DFT results

RuNbZr2N4 (space group Pmm2, orthorhombic) by r2SCAN+rVV10 → cell volume V (8 atoms) 93.09 Å³
Mn4Ba3Ge16 (space group I4/mmm, tetragonal) by DFT (PBE) → cell volume V 970.6 Å³, number of atoms in the cell 46, volume per atom 21.10 Å³
Ga2Mg2S5 (space group C2/m, monoclinic) by MACE-MPA-0+D3(BJ) (machine-learned potential) → cell volume V 357.1 Å³, number of formula units Z 2
Al3NAsSb (space group P3m1, trigonal) by PET-MAD-S 1.6 (machine-learned potential) → cell volume V (12 atoms) 241.4 Å³
Hf4CN3 (space group Pmmm, orthorhombic) by DFT (PBE) → cell volume V (Z = 1) 95.10 Å³, volume per atom 11.89 Å³
Ba2CaWO6 (barium calcium tungsten oxide) (space group Fm-3m, cubic) by HSE06 hybrid DFT → cell volume V 591.7 Å³, number of atoms in the cell 40, volume per atom 14.79 Å³
Ti3Si3CN5 (space group P3m1, trigonal) by r2SCAN meta-GGA → cell volume V 122.1 Å³, number of atoms in the cell 12
WMn2B4 (space group Immm) by r2SCAN meta-GGA → cell volume V 119.4 Å³, number of formula units Z 2
TaMn2 (space group P63/mmc) by DFT (PBEsol) → cell volume V (Z = 4) 152.5 Å³
In3GaAl2P6 (space group P1) by DFT (PBE) → cell volume V (12 atoms) 281.5 Å³
Al4V2O9 (space group P-3c1) by r2SCAN meta-GGA → cell volume V 271.8 Å³, number of formula units Z 2
In2Sr (space group P6_3/mmc, hexagonal) by DFT (PBEsol) → cell volume V (6 atoms) 171.8 Å³, volume per atom 28.63 Å³
Ba4Ni3Cr(P2O7)4 (space group P1) by r2SCAN+U → cell volume V 598.8 Å³, number of atoms in the cell 44, volume per atom 13.61 Å³
Sn2NiRuTa2 (space group I-42d, tetragonal) by r2SCAN meta-GGA → cell volume V (24 atoms) 448.4 Å³
NiRuMo2 (space group Pmmm, orthorhombic) by TM → cell volume V (Z = 1) 55.10 Å³
α-elemental tin by DFT (PBEsol) → cell volume V (8 atoms) 279.8 Å³
NbYSi2 (space group Pmc2_1, orthorhombic) by DFT (PBE) → cell volume V 145.1 Å³, number of atoms in the cell 8
rutile germanium oxide (space group P4_2/mnm, tetragonal) by HSE06 hybrid DFT → cell volume V 55.62 Å³, number of formula units Z 2
CdLiAs (space group P4/nmm, tetragonal) by r2SCAN meta-GGA → cell volume V 125.6 Å³, number of formula units Z 2, volume per atom 20.94 Å³
YNiInSi2 (space group I-4m2) by LAK → cell volume V 180.6 Å³, number of formula units Z 2
Y2Al2C3 (space group C2/m) by r2SCAN meta-GGA → cell volume V (14 atoms) 204.7 Å³
TaBaO3 (space group Pm-3m, cubic) by DFT (PBEsol) → cell volume V 67.81 Å³, number of formula units Z 1
RbLiZnS2 (space group I-4m2) by MACE-MPA-0 (machine-learned potential) → cell volume V 227.0 Å³, number of formula units Z 2, volume per atom 22.70 Å³
GaIn2Zn3Pd3Rh3 (space group Cmm2, orthorhombic) by HSEsol → cell volume V (Z = 2) 345.8 Å³